magnesium cadmium zinc telluride MgCdZn2Te4 [I-42m], Li at the Zn position (Li_Zn), Δμ at the growth limit of lowest defect ΔHf; r2SCAN+rVV10 with HSE06 band edges; E_form (EF at midgap) 0.00 eV
barium yttrium aluminum selenide Ba2YAlSe5 [P-1], Se-site vacancy (V_Se), Wyckoff position 2i (0.01, 0.76, 0.51), at the chemical potential limit that most favours the defect; r2SCAN+rVV10 with HSE06 band edges (remark: further charges may be stable); E_form (EF at midgap) 1.15 eV
SrAg2SiS4 [I222], Sr-site vacancy (V_Sr), Δμ at the growth limit of lowest defect ΔHf; r2SCAN with HSE06 band edges; E_form (EF at midgap) -1.54 eV
CdZnTe2 [Cm], Li on Cd's site, site 2a at 0.24 0 0.91, in the growth that favours it most; r2SCAN+rVV10 with HSE06 band edges; E_form (EF at midgap) -0.09 eV
MgTe2O5 [Pbcn], Cl at the O position (Cl_O), 8d (0.19, 0.21, 0.18), at the defect's most favourable chemical potentials; r2SCAN with HSE06 band edges; E_form (EF at midgap) 1.98 eV
stibnite-type Bi2S3, S-site vacancy (V_S), 4c site (0.21, 0.25, 0.31), most favorable growth conditions for this defect; r2SCAN+rVV10 with HSE06 band edges (remark: further charges may be stable); E_form (EF at midgap) 0.06 eV
CuPt-ordered GaAs0.5P0.5, P self-interstitial (P_i), Δμ at the growth limit of lowest defect ΔHf; r2SCAN with HSE06 band edges; E_form (EF at midgap) 3.70 eV
CuInGeSe4 [I-4], Mg at the In position (Mg_In), Δμ at the growth limit of lowest defect ΔHf; r2SCAN+rVV10 with HSE06 band edges; E_form (EF at midgap) 0.35 eV